Dy2O3 (space group Ia-3), Cr on Dy's site, site 8a at 0 0 0 by r2SCAN with HSE06 band edges (remark: 4f levels left out) → ε(+2/+3) − E_v 0.53 eV, E_c − ε(+2/+3) 4.96 eV, ε(+1/+2) − E_v 1.03 eV, E_c − ε(+1/+2) 4.45 eV, ε(0/+1) − E_v 1.77 eV, E_c − ε(0/+1) 3.72 eV
V3Co7 (space group C2/m), Cr substituting for V (next to 12 Co), 1 in 9 by DFT-PBEsol → a-axis length 12.67 Å, unit-cell parameter b 3.482 Å, lattice parameter c 4.915 Å, average distance from the impurity site to the 12 nearest atoms 2.448 Å, relative change in volume per atom -0.379 %
Ag2Bi2O2SSe (space group P4mm) by rev-vdW-DF2 → frequency of the lowest Γ-point optical mode (negative values denote imaginary frequencies) 29.00 cm⁻¹
CuMoPd4 (space group Pmmm, #47) by DFT-r2SCAN → orbital-resolved DOS at E_F for Mo 4d (eV⁻¹ per Mo atom) 1.21, orbital-resolved DOS at E_F for Pd 4d (eV⁻¹ per Pd atom) 0.38, orbital-resolved DOS at E_F for Cu 3d (eV⁻¹ per Cu atom) 0.18
C18H14Cl4N2O6 (space group P-1, #2) by r2SCAN+rVV10 → E(VB) − E(VB−1) 0.01 eV
CuIr2La2Si3 (space group Amm2, #38) by DFT-r2SCAN → real part of the dielectric constant at a wavelength of 633 nm 7.3, imaginary permittivity ε″ at 633 nm 18
C2ZnZr3 (space group P6_3/mmc, #194) by DFT-r2SCAN → average Zr Bader charge 1.76 e, average Zn Bader charge -1.04 e, average C Bader charge -2.12 e
ordered Mg0.125Zn0.875O (space group P3m1, #156), p-type carriers by HSE06+SOC → maximum PF/τ at 300 K 14 ×10¹⁰ W/(m K² s), maximum PF/τ at 600 K 37 ×10¹⁰ W/(m K² s), maximum PF/τ at 900 K 56 ×10¹⁰ W/(m K² s)
AuHfNi4 (space group F-43m, #216) by DFT-PBEsol → mass density 13.37 g/cm^3, average nearest-neighbor distance ⟨d_NN⟩ 2.507 Å, a-axis length 6.718 Å, mean bond length between the Au site and its 16 nearest neighbours 2.816 Å
C6Cs2IrLiN6 (space group Fm-3m, #225) by r2SCAN shifted to the HSE06 gap+SOC → refractive index n (λ → ∞) 1.69, clamped-ion dielectric permittivity ε(∞) 2.87, RI at 589 nm 1.72, Abbe number (ν_d) 43, E_onset (direct absorption, α = 1/μm) 6.87 eV, calculated E_onset − E_g 0.41 eV
ordered Hf0.75Zr0.25O2 (space group P-42m, #111), neutral interstitial hafnium, 24-atom host supercell, chemical potentials taken from the elemental phases by SCAN+rVV10 (remark: doubtful: it includes the strain energy of another functional's geometry) → ΔE_f 4.49 eV
layered LiMoO2 (space group R-3m) by DFT-HSE06 → calculated VBM–CBM gap 0.00 eV